Simulation summary

| Compound | Symmetry | Theory | Bulk modulus [GPa] | observed |
|---|---|---|---|---|
| ordered ZnTe0.125Se0.25S0.625 | #82 | r²SCAN | 70 | - |
| SrCaCu(PO4)2 | #2 | r2SCAN+U | 81 | - |
| ScMgPdSn | F-43m | r²SCAN | 85 | - |
| Fe2Co3Ge | #65 | r²SCAN | 196 | - |
| TaMn2Pt9 | P4/mmm | r²SCAN | 242 | - |
| Mn3SiO4F2 | #62 | r2SCAN+U | 117 | - |
| β-NiUO4 | - | r2SCAN+U | 121 | - |
| Zr4Ru3Ir | Pmmm | r²SCAN | 195 | - |
| ordered In0.5Ga1.5Se2Te | #8 | PET-MAD-S 1.6+D3(BJ) (machine-learned potential) | 30 | - |
| ordered Cs0.5Li0.5S | #44 | SevenNet-0 (machine-learned potential) | 11 | - |
| TiSi2-type TiGe2 | - | r²SCAN | 122 | - |
| SrMgAu2Al2 | #164 | r²SCAN | 70 | - |
| NaFeTi3O8 | #8 | r2SCAN+U | 186 | - |
| LiTa3O3 | #221 | r²SCAN | 254 | - |
| Ba3Mn2HfO9 | P63/mmc | r2SCAN+U | 147 | - |
| BaPtH6 | R-3m | r²SCAN | 34 | - |
| Co3PtSi8 | Pm-3m | SOGGA | 194 | - |
| LaRh6GeSi3 | P-6m2 | r²SCAN | 204 | - |
| α-Sn | #227 | AM05 | 40 | bulk modulus = 42.5 GPa (semiconducting form) |
| TaNb2MoCo2 | #42 | r²SCAN | 234 | - |
| GaAlBi2 | R3m | r2SCAN+rVV10 | 46 | - |
| CuSe3Br | Pmna | r2SCAN+D3 | 24 | - |
| PdPtAu6 | #123 | r²SCAN | 169 | - |
| ordered Hf0.5Zr4.5Al | #123 | r²SCAN | 97 | - |
| Co5PdCu2 | #160 | SevenNet-l3i5 (machine-learned potential) | 192 | - |
| Fe2Ni3Pt4 | #42 | EAM (force field) | 198 | - |
| BaPdZrS3 | #11 | r²SCAN | 63 | - |
| ordered Ag3Ta0.5Nb0.5S4 | #115 | r2SCAN+rVV10 | 26 | - |
| Sn3WO6 | P21/m | r²SCAN | 33 | - |
| PtAu2Cu4 | #139 | MACE-MPA-0 (machine-learned potential) | 129 | - |
| Ti6AuSn | #200 | r²SCAN | 129 | - |
| RhTi4Al5 | #123 | PET-MAD-S 1.6 (machine-learned potential) | 123 | - |